{"formula": "Ba2IrNbO6", "sg": "No. 225", "case": "gap: HSE06, wavelength: 589, thickness: 500", "xc": "r²SCAN+rVV10", "calculated Kane energy at the minimum direct band gap [eV]": 0.00}
{"formula": "BaHfS3", "sg": "No. 186", "case": "gap: HSE06, wavelength: 589, thickness: 500", "xc": "DFT-r2SCAN", "calculated Kane energy at the minimum direct band gap [eV]": 0.00}
{"formula": "vacancy-ordered double perovskite Rb2PdBr6", "sg": "Fm-3m", "xc": "DFT-r2SCAN", "calculated Kane energy at the minimum direct band gap [eV]": 0.00}
{"formula": "RbRuBr6", "sg": "No. 166", "case": "gap: HSE06, wavelength: 589, thickness: 500", "xc": "r²SCAN+rVV10", "calculated Kane energy at the minimum direct band gap [eV]": 0.00}
{"formula": "Sb2O2ICl", "sg": "No. 2", "xc": "DFT-r2SCAN", "calculated Kane energy at the minimum direct band gap [eV]": 2.88}